Within DFT (r2SCAN), Ca2 Ge1 In3 Ir2 in #8 is found to have an interband part of Im ε(ω) at a photon energy of 3 eV of 11 and an interband part of Im ε(ω) at a photon energy of 5 eV of 6.9. Within DFT (r2SCAN), LaNiAuSn2 in P4/nmm is found to have an interband part of Im ε(ω) at a photon energy of 3 eV of 12 and an interband part of Im ε(ω) at a photon energy of 5 eV of 7.9. Within DFT (r2SCAN), Au1 Ga2 Ir2 in #127 is found to have an interband part of Im ε(ω) at a photon energy of 0.5 eV of 55, an interband part of Im ε(ω) at a photon energy of 0.75 eV of 52, an interband part of Im ε(ω) at a photon energy of 1 eV of 32, an interband part of Im ε(ω) at a photon energy of 1.25 eV of 27, an interband part of Im ε(ω) at a photon energy of 1.5 eV of 24 and an interband part of Im ε(ω) at a photon energy of 2 eV of 20. Within DFT (r2SCAN), ScAu4In in C2/m is found to have an interband part of Im ε(ω) at a photon energy of 0.5 eV of 47, an interband part of Im ε(ω) at a photon energy of 0.75 eV of 37, an interband part of Im ε(ω) at a photon energy of 1 eV of 29, an interband part of Im ε(ω) at a photon energy of 1.25 eV of 23, an interband part of Im ε(ω) at a photon energy of 1.5 eV of 32 and an interband part of Im ε(ω) at a photon energy of 2 eV of 24. Ga1 Pt1 Rh2 Sc4 in #166 was studied in DFT (r2SCAN), where its interband part of Im ε(ω) at a photon energy of 0.5 eV equals 92, its interband part of Im ε(ω) at a photon energy of 0.75 eV equals 52, its interband part of Im ε(ω) at a photon energy of 1 eV equals 26, its interband part of Im ε(ω) at a photon energy of 1.25 eV equals 14, its interband part of Im ε(ω) at a photon energy of 1.5 eV equals 8.9 and its interband part of Im ε(ω) at a photon energy of 2 eV equals 6.7. Within DFT (r2SCAN), Ca2 Ge3 Ir4 Sb1 in #115 is found to have an interband part of Im ε(ω) at a photon energy of 3 eV of 9.7 and an interband part of Im ε(ω) at a photon energy of 5 eV of 6.5. Within DFT (r2SCAN), ordered TiGa$_{0.2}$Al$_{0.8}$ in #123 is found to have an interband part of Im ε(ω) at a photon energy of 3 eV of 13 and an interband part of Im ε(ω) at a photon energy of 5 eV of 11. Pd2Cu2Ag7 in C2/m was studied in DFT (r2SCAN), where its interband part of Im ε(ω) at a photon energy of 3 eV equals 8.2 and its interband part of Im ε(ω) at a photon energy of 5 eV equals 3.8.